compound	space group	functional	result
hexagonal Li2RhCu	P-6m2	DFT (r2SCAN)	density 5.80 g cm⁻³; E_hull (compound itself excluded from the hull) 49 meV per atom; energy of cohesion 3.19 eV atom⁻¹; electronic DOS g(E_F) 0.46 per eV per atom
NaAlMoO5	Cc	hybrid DFT (HSE06)	calculated direct band gap 3.93 eV
double perovskite Ba2CaReO6	I4/m	DFT (PBE)	formation energy from the elements -2.53 eV atom⁻¹
tetragonal Ag2GaBSe4	I-4	r2SCAN+rVV10	minimum optical phonon frequency at q = 0 16 cm-1; highest zone-centre phonon wavenumber with the longitudinal-optical (LO) correction 559 cm-1